[r2SCAN] CaMg14CoO16 (Pmmm): mean field temperature = 190 K, Curie Weiss temperature = -178 K, magnon bandwidth = 34 meV, fastest magnon speed = 22 km/s, slowest magnon speed = 1.4 km/s
[r2SCAN] Ba3YZr2O9 (P-3m1): mean field temperature = 98 K, Curie Weiss temperature = 98 K, magnon bandwidth = 699 meV
[r2SCAN+U+rVV10] Rb2Cu2MnCl6 (C2/m): mean field temperature = 12 K, Curie Weiss temperature = -21 K, magnon bandwidth = 1.7 meV, fastest magnon speed = 1.3 km/s